Computed values

Pt3Co8 (space group C2/m)
functional: EAM (force field)
volume of the unit cell: 263.0 Å³
number of formula units Z: 2
volume per atom: 11.95 Å³

Ni2Y5Sb (space group I4/mcm)
functional: r2SCAN
volume of the unit cell (Z = 4): 782.1 Å³

VNbN (space group P4/nmm)
functional: PBEsol
volume of the unit cell: 68.47 Å³
number of atoms in the cell: 6

ZrCr2SbO8 (space group Cmmm)
functional: r2SCAN+U
volume of the unit cell: 264.0 Å³
number of atoms in the cell: 24

Nb4CuSn2B (space group I4/mcm)
functional: PBEsol
volume of the unit cell: 522.9 Å³
number of atoms in the cell: 32
volume per atom: 16.34 Å³

SnZrS4 (space group I-4)
functional: PBEsol
volume of the unit cell (Z = 2): 334.3 Å³

CoTiP (space group Pnma)
functional: PET-OMat-S (machine-learned potential)
volume of the unit cell: 146.5 Å³
number of atoms in the cell: 12
volume per atom: 12.21 Å³

SnSr3Se4 (space group Pmn21)
functional: r2SCAN
volume of the unit cell: 492.0 Å³
number of atoms in the cell: 16

Ge6Se5Te (space group C2/m)
functional: r2SCAN
volume of the unit cell: 562.5 Å³
number of formula units Z: 2
volume per atom: 23.44 Å³

PtSeTe (space group C2/m)
functional: r2SCAN+rVV10
volume of the unit cell (Z = 4): 279.5 Å³

Ir5Mg3Si2 (space group P4/mbm)
functional: r2SCAN
volume of the unit cell (Z = 2): 299.0 Å³

IrBa3O5 (space group P4/mbm)
functional: r2SCAN
volume of the unit cell (18 atoms): 301.5 Å³
volume per atom: 16.75 Å³

delafossite-type CuNdO2
functional: MACE-MPA-0 (machine-learned potential)
volume of the unit cell (hexagonal axes): 210.6 Å³
number of formula units Z: 3

Ti4AlSi2N8 (space group P63mc)
functional: r2SCAN
volume of the unit cell (Z = 2): 299.4 Å³

Nb2SnO6 (space group C2/c)
functional: r2SCAN
volume of the unit cell: 469.1 Å³
number of atoms in the cell: 36

gamma-BiB3O6 (space group P21/c)
functional: r2SCAN
volume of the unit cell (40 atoms): 363.2 Å³

SnSr3O4 (space group I-43m)
functional: r2SCAN
volume of the unit cell: 1103 Å³
number of formula units Z: 8

ZnMg2Te3 (space group Cc)
functional: PET-OMat-S (machine-learned potential)
volume of the unit cell: 788.9 Å³
number of formula units Z: 4
volume per atom: 32.87 Å³

InScN2 (space group P4/mmm)
functional: PBE
volume of the unit cell: 49.11 Å³
number of formula units Z: 1

CeCaNa2F8 (space group I-4m2)
functional: r2SCAN
volume of the unit cell: 321.6 Å³
number of formula units Z: 2

C14H10F2N2 (space group P21/c)
functional: r2SCAN+rVV10
volume of the unit cell (Z = 2): 534.2 Å³

Al4Lu3LaO12 (space group Im-3m)
functional: MACE-MPA-0 (machine-learned potential)
volume of the unit cell (Z = 2): 404.6 Å³

Na3AgO2 (space group R-3c)
functional: MACE-MPA-0 (machine-learned potential)
volume of the unit cell (hexagonal axes): 588.1 Å³
number of formula units Z: 6

ZnSr2N2 (space group I4/mmm)
functional: HSE06
volume of the unit cell: 190.1 Å³
number of atoms in the cell: 10

MnK2SbCl (space group P4/nmm)
functional: r2SCAN+rVV10
volume of the unit cell: 302.7 Å³
number of formula units Z: 2
volume per atom: 30.27 Å³

AlLiCs2F6 (space group P4/mmm)
functional: r2SCAN
volume of the unit cell (10 atoms): 160.0 Å³

Li2SiTe3 (space group Imm2)
functional: TM
volume of the unit cell (12 atoms): 341.7 Å³

BiPS4 (space group I-4)
functional: PET-OMAD-S+D3(BJ) (machine-learned potential)
volume of the unit cell (Z = 2): 260.7 Å³

Si5Sn (space group P3m1)
functional: r2SCAN
volume of the unit cell (6 atoms): 134.2 Å³

CaSrSb (space group I4/mmm)
functional: MACE-MPA-0+D3(BJ) (machine-learned potential)
volume of the unit cell (Z = 4): 398.6 Å³
volume per atom: 33.22 Å³

In2USnCl8 (space group P-1)
functional: r2SCAN+rVV10
volume of the unit cell (Z = 1): 362.9 Å³

HfSi2C3 (space group P3m1)
functional: r2SCAN+rVV10
volume of the unit cell (6 atoms): 69.07 Å³
volume per atom: 11.51 Å³